HSE run on rhombohedral Na2PbTeO6 in R-3 finished: calculated direct gap Eg^dir = 1.97 eV, ρ = 6.50 g cm⁻³